First-principles data

1. NbS2Br2 (P-1): r2SCAN+rVV10 conventional cell volume 244.6 Å³, number of atoms in the cell 10
2. hexagonal silver(I) chloride (P63mc, hexagonal): PBEsol unit cell volume 101.9 Å³, number of atoms in the cell 4
3. rhombohedral PtAuSn6 (R-3, rhombohedral): PBEsol unit-cell volume (hexagonal axes) 586.7 Å³, number of formula units Z 3
4. triclinic Ba2CuMgNi2F14 (P-1, triclinic): r2SCAN+U unit-cell volume 505.6 Å³, number of atoms in the cell 40
5. tetragonal PdNiGe (P4/nmm, tetragonal): PBEsol volume of the unit cell (6 atoms) 79.73 Å³
6. orthorhombic V3PtN (Pmmm, orthorhombic): PBEsol unit cell volume 58.58 Å³, number of atoms in the cell 5
7. TaNbN2 (Cm): r²SCAN volume of the unit cell (24 atoms) 310.9 Å³
8. rhombohedral GaAlSb2 (R3m, rhombohedral): MACE-MPA-0 (machine-learned potential) cell volume V (hexagonal axes) 358.4 Å³, number of formula units Z 3, volume per atom 29.86 Å³
9. tetragonal ZrInSn2 (P4/mmm, tetragonal): r²SCAN unit-cell volume (Z = 1) 94.88 Å³
10. rhombohedral LaSn2BiO6 (R-3, rhombohedral): PET-OMAD-S (machine-learned potential) unit cell volume (hexagonal axes, Z = 3) 483.6 Å³
11. orthorhombic Al2PSb (Pmc21, orthorhombic): PBEsol cell volume 196.0 Å³, number of formula units Z 2
12. tetragonal zinc thioaluminate (I-42m, tetragonal): r²SCAN volume of the unit cell (14 atoms) 289.7 Å³, volume per atom 20.69 Å³